Calculated properties

compound & space group & functional & hull distance [meV atom⁻¹] & atomisation energy per atom [eV/atom] & total density of states (TDOS) at E$_F$ [per eV per atom] & unrenormalised electronic heat capacity coefficient [mJ/(mol K²)] & ρ [g/cc] \\
\hline
Zr$_2$Mo$_2$C$_3$ & C2/m & DFT-r2SCAN & 6 & 7.12 & 0.43 & 7.14 & 7.40 \\